- TlAcBi2O6 (R3): r2SCAN effective mass of electrons 3.10 mₑ
- NiSnF6·6H2O (R-3): r²SCAN+U+rVV10 effective mass of electrons 0.73 mₑ
- RbBa2PtO4 (I4/mmm): r2SCAN effective mass of electrons 6.50 mₑ
- RaMgPH (P3m1): r2SCAN effective mass of electrons 0.43 mₑ
- Cs2Li2TeSe (P4mm): r²SCAN+rVV10 effective mass of electrons 0.71 mₑ
- Rb2Pt3S4 (Fmmm): r²SCAN+rVV10 effective mass of electrons 0.92 mₑ
- Cd4SnSiO8 (P2/m), 1.5 GPa: r2SCAN effective mass of electrons 0.20 mₑ
- Ca10(CO3)(PO4)6 (P1): r2SCAN effective mass of electrons 0.66 mₑ
- K2UW2O10 (Pnma): r2SCAN effective mass of electrons 11.00 mₑ
- Sb2OS2 (Pnma), carriers: electrons: HSE06 with spin-orbit coupling where it matters, over all directions effective mass of electrons 0.57 mₑ
- KNaPH (P3m1): HSEsol effective mass of electrons 0.28 mₑ
- MgCu2TiO4 (I-4): r2SCAN effective mass of electrons 0.52 mₑ
- RbMgRhF6 (Imma): r2SCAN effective mass of electrons 3.20 mₑ
- vacancy-ordered double perovskite Rb2SeBr6, +2.4% strain applied along the [111] axis: PBEsol (remark: doubtful) effective mass of electrons 0.35 mₑ
- Fe2InSnO6 (P1): r²SCAN+U effective mass of electrons 0.33 mₑ
- C4H6AuF6N2P (Pa-3): r²SCAN+D3(BJ) (remark: doubtful) effective mass of electrons 1.90 mₑ
- La3GaOS5 (Pnma): r2SCAN effective mass of electrons 0.55 mₑ
- Be2(BO3)F (R-3c): r2SCAN effective mass of electrons 0.62 mₑ
- RbLaSi(CN2)4 (I-4): r2SCAN effective mass of electrons 7.30 mₑ
- C5H8FNO2 (P212121): r²SCAN+rVV10 effective mass of electrons 2.10 mₑ
- CaSnO3 (P21/c): r2SCAN effective mass of electrons 0.39 mₑ
- La2US5 (Pnma): r2SCAN effective mass of electrons 1.20 mₑ
- Na2Li4PSb (Pmm2): HISS+SOC effective mass of electrons 0.53 mₑ
- ZnSiPBi (Cc): LDA (remark: doubtful) effective mass of electrons 0.05 mₑ
- YAgMo2O8 (C2/m): r2SCAN effective mass of electrons 2.40 mₑ
- LiCa3Si2N5 (C2/c): r2SCAN effective mass of electrons 1.00 mₑ
- Mg2P2Se6 (R-3): r²SCAN+rVV10 effective mass of electrons 0.66 mₑ
- NaAu3HfTe4 (P-43m): r²SCAN+rVV10 effective mass of electrons 0.16 mₑ
- AgAuCdO4 (P-1): r2SCAN (remark: doubtful) effective mass of electrons 1.94 mₑ
- NH4Ge3O4(BO4) (P-1): r2SCAN effective mass of electrons 0.51 mₑ
- (NH4)2NaRh(NO2)6 (Fm-3): r2SCAN effective mass of electrons 8.90 mₑ
- SnGeC5Si (I-4): r2SCAN effective mass of electrons 2.13 mₑ